Calculated properties

At the r2SCAN+rVV10 level, Fr2Ni3S4 in No. 69 shows a unit cell volume (Z = 4) of 886.3 Å³ and a volume per atom of 24.62 Å³. According to DFT-r2SCAN, Sr2IrPdGa4 in No. 38 has a unit cell volume (Z = 2) of 345.6 Å³ and a volume per atom of 21.60 Å³. At the DFT-r2SCAN level, SrAuAs in No. 194 shows a unit cell volume (6 atoms) of 148.9 Å³. According to DFT-r2SCAN, CsCl-type LaZn in Pm-3m has a unit cell volume of 52.88 Å³ and a number of atoms in the cell of 2.